DFT results

When SrCo<sub>4</sub>As<sub>12</sub> (Im-3) is calculated with DFT-r2SCAN, the shortest Co–As bond length is 2.38 Å and the shortest Sr–As bond length is 3.16 Å.
When La4RuAg3 (P4/mmm) is calculated with DFT-r2SCAN, the shortest La–Ru bond length is 3.09 Å and the shortest La–Ag bond length is 3.26 Å.
We ran r²SCAN+U on K2Co3AcF12 (R-3) and found that its shortest Co–F bond length is 1.95 Å, its shortest Ac–F bond length is 2.56 Å and its shortest K–F bond length is 2.57 Å.
We ran r²SCAN+rVV10 on Cs<sub>2</sub>Ag<sub>2</sub>MgBr<sub>6</sub> (R-3m) and found that its shortest Ag–Br bond length is 2.57 Å, its shortest Mg–Br bond length is 2.66 Å and its shortest Cs–Ag bond length is 3.61 Å.